First-principles data

With r²SCAN, we obtain for LaIr<sub>2</sub>Al<sub>9</sub> (I4<sub>1</sub>/amd) a nearest neighbours (Ir–Al) of 2.59 Å and a nearest neighbours (La–Al) of 3.34 Å. Calculations on YV<sub>2</sub>Fe<sub>10</sub> (Immm) with r2SCAN+SOC yield an orbital moments (spins along c, V) of -0.033 μB and an orbital moments (spins along a, V) of -0.029 μB. With r²SCAN, we obtain for nalipoite (NaLi<sub>2</sub>PO<sub>4</sub>) a shear modulus of 40.3 GPa, a Young's modulus of 101 GPa, a Poisson ratio of 0.25, a density of 2.62 g/cm³, a hydrostatic bulk modulus of 63.5 GPa and a universal anisotropy index of 1.1. Experiment gives NaLi2PO4 (Pnma) a density of 2.58 g/cm³ (nalipoite, single crystal). Calculations on Ca2MgPN (P4/mmm) with HSE yield a computed band gap of 0.33 eV. With r2SCAN+D3(BJ), we obtain for ordered Ge<sub>0.5</sub>Si<sub>0.5</sub>C (P-6m2) (+1.5% uniaxial strain along [1-100]) (remark: doubtful: two programs disagree under rev-vdW-DF2) a lattice thermal conductivity along the c axis at 300 K of 2.248 W/(m K). Calculations on BiSbTe<sub>3</sub> (P2<sub>1</sub>/m) with r2SCAN+SOC (remark: The undoped crystal's own electrons and holes change the coefficient by 10 μV/K or more up to 10¹⁸ per cm³ at 300 K, up to 10²⁰ at 600 K and up to 10²⁰ at 900 K, and the second set's often at heavier doping and lower temperature too. Those values, of which some even have their sign reversed, hang on the gap, and on giving electrons and holes the same relaxation time. r2SCAN usually makes a gap too narrow. HSE06 gives these bands a gap of 0.33 eV) yield a undoped Seebeck coefficient (300 K) of -70 μV/K, a undoped Seebeck coefficient (600 K) of -37 μV/K and a undoped Seebeck coefficient (900 K) of -22 μV/K. Calculations on CaInGaF<sub>6</sub> (P312) with r²SCAN (remark: signs depend on the cell's orientation) yield an ions' part of the Pockels coefficient (r41) of 1.51 pm/V and an ions' part of the Pockels coefficient (r22) of -1.22 pm/V. Calculations on Tl<sub>2</sub>MnCl<sub>3</sub>F (Immm) with r2SCAN+U+rVV10 shifted to the HSE06 gap yield a refractive index at 589 nm (along a) of 2.06, a refractive index at 589 nm (along b) of 2.10 and a refractive index at 589 nm (along c) of 2.08. Calculations on C<sub>30</sub>H<sub>18</sub>N<sub>6</sub>O<sub>4</sub>S<sub>12</sub> (P-1) with r2SCAN+SOC yield a valence spin splitting of 0.00 meV, a valence spin splitting coefficient α of 0.00 eV Å, a conduction spin splitting of 0.00 meV and a conduction spin splitting coefficient α of 0.00 eV Å. Calculations on Ba<sub>3</sub>V<sub>2</sub>S<sub>7</sub> (P6<sub>3</sub>) with r2SCAN+rVV10 yield an other spins edge below the valence band top of 0.76 eV and an other spins edge above the conduction band bottom of 0.27 eV. Calculations on a (010) slab of Ru<sub>3</sub>Ga<sub>2</sub>Al (Cmmm) (12.7 Å film) with HSE yield a density of states within about 0.2 eV of the Fermi level of 0.711 states/eV per atom. With r²SCAN, we obtain for the (001) surface of MnFe4CoRh2 (P4/nmm) a surface energy of 2.02 J/m2.